formula, space group, system, method, remark, result
orthorhombic Ni(O2)F, C2221, -, r2SCAN+U, -, atomic volume 9.9 Å3/atom
orthorhombic TiRhSi, Pnma, -, DFT (r2SCAN), -, ε_2^inter(0.5 eV) 20; ε_2^inter(0.75 eV) 27; ε_2^inter(1 eV) 35; ε_2^inter(1.25 eV) 34; ε_2^inter(1.5 eV) 31; ε_2^inter(2 eV) 25
Hf0.9Al0.1O1.95/1L tungsten disulfide interface, -, -, r2SCAN with hybrid band edges, a learned potential made the glass; this method failed its lab check, conduction-edge offset (Hf0.9Al0.1O1.95 minus WS2) 1.773 eV; valence-edge offset (barrier for holes from WS2 into Hf0.9Al0.1O1.95) 2.205 eV
orthorhombic Y3WO7, C2221, "neutral yttrium antisite on the tungsten site, supercell of 44 atoms", DFT-PBEsol, -, density of states within about 0.4 eV of the Fermi energy 0.178 states/eV per atom
NixCa1−xNb2O6 (x = 0.75), Pbcn, configurationally random alloy, hybrid DFT (HSE06), -, computed E_gap 4.36 eV
monoclinic K3TlS3, C2/m, -, r2SCAN+rVV10, -, effective mass of electrons 0.42 m_e
triclinic Cu2CdPbSeS3, P1, -, DFT (r2SCAN), -, atomic volume 22.9 Å3/atom
orthorhombic TiCrAu10, Pmmm, (1+1) SL, PET-OMat-S (machine-learned potential), -, heat of formation -0.09 eV/atom
rhombohedral ordered CdS0.2Se0.4Te0.4, R3m, -, DFT (LDA), -, heat of formation -0.38 eV/atom
trigonal TlMnIO6, P312, -, DFT (r2SCAN), -, energy above the convex hull 25 meV atom⁻¹; cohesive energy E_c 3.60 eV/atom; ρ 5.78 g/cm3; formation energy per atom including spin-orbit coupling -0.949 eV/atom
titanium monoselenide (10-10) covered by chromium aluminum carbide (0001), -, -, r2SCAN+rVV10, -, work per unit area to separate the interface into two free surfaces 3.03 J m-2; shortest film–substrate distance 2.36 angstrom; work function difference (Cr2AlC minus TiSe) 0.79 eV
amorphous AlN, -, aluminum self-interstitial, hybrid DFT (HSE06), this method missed its lab check in oxides; a learned potential made the glass, "standard deviation over sites of the vertical charge transition level above the VBM, charge +2 to +3 0.90 eV"